First-principles data

tetragonal CdGeAs$_{2}$ (110) on top of tetragonal AgInS$_{2}$ (110)
functional: r2SCAN+rVV10
interface separation work (W$_{sep}$): 1.24 J/m^2
distance between the closest film and substrate atoms: 2.30 Å
interfacial dipole: -0.37 eV

Cu (001) bonded to C (001) (diamond type)
functional: r2SCAN+rVV10
remark: this method failed its lab check
work of interfacial separation per unit area: 2.76 J/m^2
W$_{adh}$ (upper limit 2 × metal surface energy): 2.76 J/m^2
wetting angle: 69 °
observed: Cu on C (graphite): work of adhesion 0.315 J/m² (liquid metal, contact angle)

Cu (111) bonded to anti-CdI2-type Ta$_{2}$C (0001)
functional: r2SCAN+rVV10
work of interfacial separation per unit area: 4.48 J/m^2
W$_{adh}$ (upper limit 2 × metal surface energy): 3.71 J/m^2
wetting angle: 0 °
film–substrate separation: 2.16 Å

cubic BaMoO$_{3}$ (110) on top of tetragonal Nb$_{3}$Si$_{2}$ (110)
functional: r2SCAN+rVV10
interface separation energy: 2.46 J/m^2
shortest nearest-neighbor distance across the interface: 1.67 Å
contact potential difference: -1.02 eV

monoclinic BiSe$_{2}$ (100) on top of cubic Ca$_{3}$BiN (110)
functional: r2SCAN+rVV10
interface separation energy: 1.21 J/m^2
shortest nearest-neighbor distance across the interface: 2.19 Å

tetragonal ZrS (001) on top of trigonal Ge$_{2}$As$_{2}$Te$_{5}$ (0001)
functional: r2SCAN+rVV10
remark: this method failed a lab check: work of separation
interface separation energy: 0.577 J/m^2

face-centered cubic Ag (110) on top of orthorhombic antiperovskite Ca$_{3}$AsN (100)
functional: r2SCAN+rVV10
remark: this method failed a lab check: work of separation
interface separation energy: 1.37 J/m^2

hexagonal CuS (0001) on top of tetragonal WSi$_{2}$ (001)
functional: r2SCAN+rVV10
interface separation energy: 1.90 J/m^2
shortest nearest-neighbor distance across the interface: 2.24 Å
contact potential difference: 1.03 eV

Fm-3m NaCl(100) on I-42d AgAlS2(101), fit 2
functional: r2SCAN+rVV10
interface separation energy: 0.341 J/m^2
shortest nearest-neighbor distance across the interface: 2.25 Å
interfacial dipole: -1.70 eV

monoclinic ScTaO$_{4}$ (010) on top of rhombohedral Al$_{2}$O$_{3}$ (01-12)
functional: r2SCAN+rVV10
interface separation energy: 2.47 J/m^2
shortest nearest-neighbor distance across the interface: 1.87 Å
interfacial dipole: -0.859 eV

Cu (111) bonded to andalusite-type Al$_{2}$SiO$_{5}$ (001)
functional: r2SCAN+rVV10
remark: this method failed a lab check: a work of adhesion's change between two substrates
work of interfacial separation per unit area: 0.81 J/m^2
W$_{adh}$ (upper limit 2 × metal surface energy): 0.81 J/m^2
wetting angle: 124 °

CsCl-type PrMg (111) on top of rhombohedral La$_{4}$Ti$_{3}$O$_{12}$ (0001)
functional: r2SCAN+rVV10
remark: this method failed a lab check: work of separation
interface separation energy: 2.33 J/m^2